First-principles data

## ZnWO4 (C2/c), holes
r2SCAN+SOC results
Seebeck coefficient S at T = 600 K and doping concentration 1e+18 cm⁻³: 715 μV K⁻¹
Seebeck coefficient S at T = 600 K and doping concentration 1e+19 cm⁻³: 517 μV K⁻¹
Seebeck coefficient S at T = 600 K and doping concentration 1e+20 cm⁻³: 321 μV K⁻¹
Seebeck coefficient S at T = 600 K and doping concentration 1e+21 cm⁻³: 142 μV K⁻¹

## ytterbium hexaboride (YbB6) (#221), electrons
r2SCAN+SOC results
remark: The undoped crystal's own electrons and holes change the coefficient by 10 μV/K or more up to 10²¹ per cm³ at 300 K, up to 10²¹ at 600 K and up to 10²¹ at 900 K, and the second set's often at heavier doping and lower temperature too. Those values hang on the gap, and on giving electrons and holes the same relaxation time. r2SCAN usually makes a gap too narrow
Seebeck coefficient S at T = 600 K and doping concentration 1e+18 cm⁻³: -101 μV K⁻¹
Seebeck coefficient S at T = 600 K and doping concentration 1e+19 cm⁻³: -100 μV K⁻¹
Seebeck coefficient S at T = 600 K and doping concentration 1e+20 cm⁻³: -99 μV K⁻¹
Seebeck coefficient S at T = 600 K and doping concentration 1e+21 cm⁻³: -87 μV K⁻¹

## SrGa2Te4 (I422), electrons
HSE06+SOC results
Seebeck coefficient S at T = 600 K and doping concentration 1e+18 cm⁻³: -389 μV K⁻¹
Seebeck coefficient S at T = 600 K and doping concentration 1e+19 cm⁻³: -200 μV K⁻¹
Seebeck coefficient S at T = 600 K and doping concentration 1e+20 cm⁻³: -64 μV K⁻¹

## Ti(PO4)F (#15), electrons
r2SCAN+SOC results
Seebeck coefficient S at T = 600 K and doping concentration 1e+18 cm⁻³: -774 μV K⁻¹
Seebeck coefficient S at T = 600 K and doping concentration 1e+19 cm⁻³: -576 μV K⁻¹
Seebeck coefficient S at T = 600 K and doping concentration 1e+20 cm⁻³: -378 μV K⁻¹
Seebeck coefficient S at T = 600 K and doping concentration 1e+21 cm⁻³: -187 μV K⁻¹

## Cd2GeP4 (#62), electrons
r2SCAN+SOC results
remark: The undoped crystal's own electrons and holes change the coefficient by 10 μV/K or more up to 10¹⁸ per cm³ at 900 K, and the second set's often at heavier doping and lower temperature too. Those values hang on the gap, and on giving electrons and holes the same relaxation time. r2SCAN usually makes a gap too narrow. HSE06 gives these bands a gap of 1.26 eV
Seebeck coefficient S at T = 600 K and doping concentration 1e+18 cm⁻³: -596 μV K⁻¹
Seebeck coefficient S at T = 600 K and doping concentration 1e+19 cm⁻³: -399 μV K⁻¹
Seebeck coefficient S at T = 600 K and doping concentration 1e+20 cm⁻³: -209 μV K⁻¹
Seebeck coefficient S at T = 600 K and doping concentration 1e+21 cm⁻³: -56 μV K⁻¹

## Ba3GeO4 (#31), holes
r2SCAN+SOC results
Seebeck coefficient S at T = 600 K and doping concentration 1e+18 cm⁻³: 683 μV K⁻¹
Seebeck coefficient S at T = 600 K and doping concentration 1e+19 cm⁻³: 485 μV K⁻¹
Seebeck coefficient S at T = 600 K and doping concentration 1e+20 cm⁻³: 292 μV K⁻¹
Seebeck coefficient S at T = 600 K and doping concentration 1e+21 cm⁻³: 134 μV K⁻¹

## rhombohedral tricalcium silicate (#160), electrons
HSE06+SOC results
Seebeck coefficient S at T = 600 K and doping concentration 1e+18 cm⁻³: -495 μV K⁻¹
Seebeck coefficient S at T = 600 K and doping concentration 1e+19 cm⁻³: -300 μV K⁻¹
Seebeck coefficient S at T = 600 K and doping concentration 1e+20 cm⁻³: -126 μV K⁻¹

## C18H15AgN4O4 (#2), holes
r2SCAN+SOC results
remark: The holes are so heavy that they may hop rather than move in bands, which the calculation assumes
Seebeck coefficient S at T = 600 K and doping concentration 1e+18 cm⁻³: 720 μV K⁻¹
Seebeck coefficient S at T = 600 K and doping concentration 1e+19 cm⁻³: 522 μV K⁻¹
Seebeck coefficient S at T = 600 K and doping concentration 1e+20 cm⁻³: 322 μV K⁻¹
Seebeck coefficient S at T = 600 K and doping concentration 1e+21 cm⁻³: 109 μV K⁻¹

## YCuPb (P63mc), electrons
r2SCAN+SOC results
remark: The undoped crystal's own electrons and holes change the coefficient by 10 μV/K or more up to 10²¹ per cm³ at 300 K, up to 10²¹ at 600 K and up to 10²¹ at 900 K, and the second set's often at heavier doping and lower temperature too. Those values hang on the overlap, and on giving electrons and holes the same relaxation time. r2SCAN can close a real gap. HSE06 gives these bands no gap
Seebeck coefficient S at T = 600 K and doping concentration 1e+18 cm⁻³: -29 μV K⁻¹
Seebeck coefficient S at T = 600 K and doping concentration 1e+19 cm⁻³: -29 μV K⁻¹
Seebeck coefficient S at T = 600 K and doping concentration 1e+20 cm⁻³: -30 μV K⁻¹
Seebeck coefficient S at T = 600 K and doping concentration 1e+21 cm⁻³: -32 μV K⁻¹

## As2Te2Se (#166), holes
r2SCAN+SOC results
remark: The undoped crystal's own electrons and holes change the coefficient by 10 μV/K or more up to 10¹⁸ per cm³ at 600 K and up to 10¹⁹ at 900 K, and the second set's often at heavier doping and lower temperature too. Those values, of which some even have their sign reversed, hang on the gap, and on giving electrons and holes the same relaxation time. r2SCAN usually makes a gap too narrow. HSE06 gives these bands a gap of 0.61 eV
Seebeck coefficient S at T = 600 K and doping concentration 1e+18 cm⁻³: 342 μV K⁻¹
Seebeck coefficient S at T = 600 K and doping concentration 1e+19 cm⁻³: 438 μV K⁻¹
Seebeck coefficient S at T = 600 K and doping concentration 1e+20 cm⁻³: 254 μV K⁻¹
Seebeck coefficient S at T = 600 K and doping concentration 1e+21 cm⁻³: 104 μV K⁻¹

## c-Zr3N4 (I-43d), electrons
HSE06+SOC results
Seebeck coefficient S at T = 600 K and doping concentration 1e+18 cm⁻³: -526 μV K⁻¹
Seebeck coefficient S at T = 600 K and doping concentration 1e+19 cm⁻³: -329 μV K⁻¹
Seebeck coefficient S at T = 600 K and doping concentration 1e+20 cm⁻³: -149 μV K⁻¹
Seebeck coefficient S at T = 600 K and doping concentration 1e+21 cm⁻³: -43 μV K⁻¹

## Sr6Te3SeS2 (C2/m), holes
HSE06+SOC results
Seebeck coefficient S at T = 600 K and doping concentration 1e+18 cm⁻³: 509 μV K⁻¹
Seebeck coefficient S at T = 600 K and doping concentration 1e+19 cm⁻³: 315 μV K⁻¹
Seebeck coefficient S at T = 600 K and doping concentration 1e+20 cm⁻³: 148 μV K⁻¹
Seebeck coefficient S at T = 600 K and doping concentration 1e+21 cm⁻³: 63 μV K⁻¹

## cubic sodium tetraselenophosphate (#217), electrons
r2SCAN+SOC results
Seebeck coefficient S at T = 600 K and doping concentration 1e+18 cm⁻³: -505 μV K⁻¹
Seebeck coefficient S at T = 600 K and doping concentration 1e+19 cm⁻³: -309 μV K⁻¹
Seebeck coefficient S at T = 600 K and doping concentration 1e+20 cm⁻³: -132 μV K⁻¹

## ZnCN2 (I-42d), electrons
HSE06+SOC results
Seebeck coefficient S at T = 600 K and doping concentration 1e+18 cm⁻³: -552 μV K⁻¹
Seebeck coefficient S at T = 600 K and doping concentration 1e+19 cm⁻³: -355 μV K⁻¹
Seebeck coefficient S at T = 600 K and doping concentration 1e+20 cm⁻³: -170 μV K⁻¹
Seebeck coefficient S at T = 600 K and doping concentration 1e+21 cm⁻³: -53 μV K⁻¹

## Sb3O4Cl (P2/c), holes
r2SCAN+SOC results
Seebeck coefficient S at T = 600 K and doping concentration 1e+18 cm⁻³: 762 μV K⁻¹
Seebeck coefficient S at T = 600 K and doping concentration 1e+19 cm⁻³: 563 μV K⁻¹
Seebeck coefficient S at T = 600 K and doping concentration 1e+20 cm⁻³: 365 μV K⁻¹
Seebeck coefficient S at T = 600 K and doping concentration 1e+21 cm⁻³: 168 μV K⁻¹

## Ca2Ga2SiO6(OH)2 (#121), electrons
HSE06+SOC results
Seebeck coefficient S at T = 600 K and doping concentration 1e+18 cm⁻³: -482 μV K⁻¹
Seebeck coefficient S at T = 600 K and doping concentration 1e+19 cm⁻³: -287 μV K⁻¹
Seebeck coefficient S at T = 600 K and doping concentration 1e+20 cm⁻³: -116 μV K⁻¹

## Nb2NiRuSn2 (I-42d), electrons
HSE06+SOC results
Seebeck coefficient S at T = 600 K and doping concentration 1e+18 cm⁻³: -525 μV K⁻¹
Seebeck coefficient S at T = 600 K and doping concentration 1e+19 cm⁻³: -391 μV K⁻¹
Seebeck coefficient S at T = 600 K and doping concentration 1e+20 cm⁻³: -204 μV K⁻¹
Seebeck coefficient S at T = 600 K and doping concentration 1e+21 cm⁻³: -69 μV K⁻¹

## InSbSe4 (#10), electrons
r2SCAN+SOC results
remark: The undoped crystal's own electrons and holes change the coefficient by 10 μV/K or more up to 10²⁰ per cm³ at 300 K, up to 10²⁰ at 600 K and up to 10²⁰ at 900 K, and the second set's often at heavier doping and lower temperature too. Those values, of which some even have their sign reversed, hang on the overlap, and on giving electrons and holes the same relaxation time. r2SCAN can close a real gap. HSE06 gives these bands a gap of 0.11 eV
Seebeck coefficient S at T = 600 K and doping concentration 1e+18 cm⁻³: 6 μV K⁻¹
Seebeck coefficient S at T = 600 K and doping concentration 1e+19 cm⁻³: 4 μV K⁻¹
Seebeck coefficient S at T = 600 K and doping concentration 1e+20 cm⁻³: -11 μV K⁻¹
Seebeck coefficient S at T = 600 K and doping concentration 1e+21 cm⁻³: -48 μV K⁻¹

## CaSn2S3 (#139), electrons
HSE06+SOC results
Seebeck coefficient S at T = 600 K and doping concentration 1e+18 cm⁻³: -329 μV K⁻¹
Seebeck coefficient S at T = 600 K and doping concentration 1e+19 cm⁻³: -334 μV K⁻¹
Seebeck coefficient S at T = 600 K and doping concentration 1e+20 cm⁻³: -145 μV K⁻¹
Seebeck coefficient S at T = 600 K and doping concentration 1e+21 cm⁻³: -50 μV K⁻¹

## Cs2Al2Si3O10 (Fdd2), holes
HSE06+SOC results
Seebeck coefficient S at T = 600 K and doping concentration 1e+18 cm⁻³: 746 μV K⁻¹
Seebeck coefficient S at T = 600 K and doping concentration 1e+19 cm⁻³: 548 μV K⁻¹
Seebeck coefficient S at T = 600 K and doping concentration 1e+20 cm⁻³: 350 μV K⁻¹
Seebeck coefficient S at T = 600 K and doping concentration 1e+21 cm⁻³: 153 μV K⁻¹

## NaBS2 (R-3c), electrons
r2SCAN+SOC results
Seebeck coefficient S at T = 600 K and doping concentration 1e+18 cm⁻³: -762 μV K⁻¹
Seebeck coefficient S at T = 600 K and doping concentration 1e+19 cm⁻³: -564 μV K⁻¹
Seebeck coefficient S at T = 600 K and doping concentration 1e+20 cm⁻³: -365 μV K⁻¹
Seebeck coefficient S at T = 600 K and doping concentration 1e+21 cm⁻³: -162 μV K⁻¹

## CdZnGe2P4 (#82), holes
HSE06+SOC results
Seebeck coefficient S at T = 600 K and doping concentration 1e+18 cm⁻³: 622 μV K⁻¹
Seebeck coefficient S at T = 600 K and doping concentration 1e+19 cm⁻³: 425 μV K⁻¹
Seebeck coefficient S at T = 600 K and doping concentration 1e+20 cm⁻³: 239 μV K⁻¹
Seebeck coefficient S at T = 600 K and doping concentration 1e+21 cm⁻³: 92 μV K⁻¹

## TiS (P-6m2), electrons
HSE06+SOC results
Seebeck coefficient S at T = 600 K and doping concentration 1e+18 cm⁻³: 20 μV K⁻¹
Seebeck coefficient S at T = 600 K and doping concentration 1e+19 cm⁻³: 20 μV K⁻¹
Seebeck coefficient S at T = 600 K and doping concentration 1e+20 cm⁻³: 16 μV K⁻¹
Seebeck coefficient S at T = 600 K and doping concentration 1e+21 cm⁻³: -14 μV K⁻¹

## ordered Hf0.5Zr0.5O2 (#2), electrons
r2SCAN+SOC results
Seebeck coefficient S at T = 600 K and doping concentration 1e+18 cm⁻³: -691 μV K⁻¹
Seebeck coefficient S at T = 600 K and doping concentration 1e+19 cm⁻³: -493 μV K⁻¹
Seebeck coefficient S at T = 600 K and doping concentration 1e+20 cm⁻³: -298 μV K⁻¹
Seebeck coefficient S at T = 600 K and doping concentration 1e+21 cm⁻³: -126 μV K⁻¹